First-principles data

## MnPd14Al [P4/mmm]
r²SCAN results
cell volume V (16 atoms): 236.8 Å³

## B1 RbF
revPBE results
cell volume V: 195.8 Å³
number of atoms in the cell: 8

## Ba2ZrSnO6 [Fm-3m]
PBEsol results
cell volume V (Z = 4): 584.5 Å³
volume per atom: 14.61 Å³

## Ni8As2P [C2/m]
r²SCAN results
cell volume V (Z = 2): 249.9 Å³
volume per atom: 11.36 Å³

## RuWCN [I41md]
vdW-DF2 results
cell volume V: 186.0 Å³
number of formula units Z: 4
volume per atom: 11.63 Å³

## PI3 [R-3]
PET-OMat-S+D3(BJ) (machine-learned potential) results
cell volume V (hexagonal axes): 885.7 Å³
number of atoms in the cell: 24
volume per atom: 36.91 Å³

## Li6Cd3As4 [R3m]
r²SCAN results
cell volume V (hexagonal axes, 39 atoms): 734.0 Å³

## ZnTa2O6 [C2/m]
r²SCAN+D3(BJ) results
cell volume V: 217.7 Å³
number of atoms in the cell: 18
volume per atom: 12.09 Å³

## Sr2NiPt3Ge4 [P-4m2]
PBEsol results
cell volume V: 188.2 Å³
number of formula units Z: 1

## PdNi2Ge4 [R-3m]
BEEF-vdW results
cell volume V (hexagonal axes): 337.2 Å³
number of atoms in the cell: 21

## Pd [Cmcm]
SevenNet-l3i5 (machine-learned potential) results
cell volume V: 65.32 Å³
number of atoms in the cell: 4

## DyNi2Si2 [I4/mmm]
r²SCAN results
cell volume V (10 atoms): 147.7 Å³